Compound  Symmetry  System  lab value  Functional  Remark  Result
α-germanium telluride  -  point defect Li_Ge  -  r2SCAN+rVV10 with HSE06 band edges  -  trap level E_t − E_v (-1/0) 0.00 eV; trap depth E_c − E_t (-1/0) 0.72 eV
BaO7Si2Zn2  No. 63  point defect Al_Si  -  HSE  further charges may be stable  trap level E_t − E_v (0/+1) 0.52 eV; trap depth E_c − E_t (0/+1) 4.74 eV; trap level E_t − E_v (-1/0) 1.06 eV; trap depth E_c − E_t (-1/0) 4.21 eV
Fe3Ta2Zr  No. 123  -  -  r²SCAN  -  site-resolved magnetic moment (Zr) -0.30 Bohr magnetons; site-resolved magnetic moment (Ta) -0.04 Bohr magnetons
Mn2OsTc  No. 123  (101)-oriented surface  -  r²SCAN  -  specific surface energy 2.84 J m⁻²
Cu2Li2NpSe4  No. 12  -  -  HSE  -  computed smallest direct gap 1.40 eV
Au6BSn2  No. 225  -  -  HSE  -  lowest optical-branch frequency at the BZ center (negative for an imaginary mode) 29.29 cm^-1
8H-zinc sulfide  -  point defect S_Zn, 2b site at fractional coordinates 1/3, 2/3, 0.75, optimal growth conditions for forming this defect  -  r2SCAN with HSE06 band edges  -  energy of formation for net charge +2 with the electron chemical potential at the VBM 1.31 eV; energy of formation for net charge +1 with the electron chemical potential at the VBM 1.62 eV; energy of formation for net charge 0 with the electron chemical potential at the VBM 2.37 eV; energy of formation for net charge -1 with the electron chemical potential at the VBM 4.36 eV; energy of formation for net charge -2 with the electron chemical potential at the VBM 6.51 eV
Mg3ZnS4  P-43m  Zn on S's site, in the growth that favours it most  -  r2SCAN with HSE06 band edges  further charges may be stable  energy of formation for net charge +3 with the electron chemical potential at the VBM -1.82 eV; energy of formation for net charge +2 with the electron chemical potential at the VBM -1.20 eV; energy of formation for net charge +1 with the electron chemical potential at the VBM 1.19 eV; energy of formation for net charge 0 with the electron chemical potential at the VBM 3.93 eV; energy of formation for net charge -1 with the electron chemical potential at the VBM 7.70 eV; energy of formation for net charge -2 with the electron chemical potential at the VBM 12.25 eV
Nb4GaC3  P63/mmc  P substituting for C (site 1 of 2), 16.7% P  -  GAM  -  D(E) averaged from about 0.4 eV below to about 0.4 eV above E_F 0.409 states/eV per atom
rhombohedral aluminum carbide  No. 166  electron carriers  -  r2SCAN + spin-orbit coupling  -  S (600 K, doping 1e+18 cm⁻³) -623 uV/K; S (600 K, doping 1e+19 cm⁻³) -425 uV/K; S (600 K, doping 1e+20 cm⁻³) -236 uV/K; S (600 K, doping 1e+21 cm⁻³) -69 uV/K
LaAlGe  I41md  holes  -  HSE06 + spin-orbit coupling  -  S (300 K, doping 1e+18 cm⁻³) -9 uV/K; S (300 K, doping 1e+19 cm⁻³) -5 uV/K; S (300 K, doping 1e+20 cm⁻³) 28 uV/K; S (300 K, doping 1e+21 cm⁻³) 39 uV/K
Ag2BeGeS4  I-4  S vacancy  -  r2SCAN with HSE06 band edges  -  trap level E_t − E_v (0/+2) 0.46 eV; trap depth E_c − E_t (0/+2) 2.20 eV
AgHg2InSe4  No. 121  -  -  GGA-PBEsol  -  computed energy band gap 0.00 eV
trirutile Cr2O6Te  -  -  -  r2SCAN+U  -  net magnetic moment μ 0.00 Bohr magnetons per atom
C2NbO2Sc3  No. 123  -  -  r²SCAN  -  shear modulus 159 GPa; elastic modulus (E) 383 GPa
Ir4NiTi5  No. 123  -  -  r²SCAN  -  absorptive part of the interband relative permittivity at 0.5 eV 59; absorptive part of the interband relative permittivity at 0.75 eV 27; absorptive part of the interband relative permittivity at 1 eV 13; absorptive part of the interband relative permittivity at 1.25 eV 16; absorptive part of the interband relative permittivity at 1.5 eV 20; absorptive part of the interband relative permittivity at 2 eV 22
BiGeO5Sb  No. 8  -  -  r²SCAN  -  formation energy per atom -1.51 eV per atom
As3GeSi2  No. 12  -  -  r2SCAN and r2SCAN+rVV10  -  static dielectric constant ε_0 10.9
Ba2CaCu2  No. 127  -  -  r²SCAN  -  shear modulus 10.5 GPa; elastic modulus (E) 27.0 GPa; Poisson's ratio σ 0.29; ρ_calc 4.36 g/cm3; bulk modulus under hydrostatic loading 21.0 GPa; universal elastic anisotropy index 0.80
Br2CdClK  No. 11  -  -  r²SCAN  -  lowest optical-branch frequency at the BZ center (negative for an imaginary mode) 41.16 cm^-1; average high-frequency dielectric constant 3.070; mean long-wavelength refractive index 1.752
Ca2CrO6Zr  No. 14  -  -  r2SCAN+U  -  ΔE_hull 43 meV per atom; ρ_calc 4.53 g/cm3
HfMg3Y2  No. 123  -  -  PET-OMAD-S (machine-learned potential)  -  c44 49.75 GPa; polycrystalline Poisson's ratio ν (Hill average) 0.283
Ba2O5W  No. 62  point defect Va_O, lattice site 4a (0 0 0), growth environment most favourable for its incorporation  -  r2SCAN with HSE06 band edges  further charges may be stable  ΔH_f (E_F = E_VBM + E_g/2) -1.67 eV
FeSiO3 (ferrous metasilicate)  No. 15  -  FeSiO3 (ferrosilite, orthorhombic, Pbca): density 3.96 g/cm³  r2SCAN+U  -  ΔE_hull 3 meV per atom; ρ_calc 3.93 g/cm3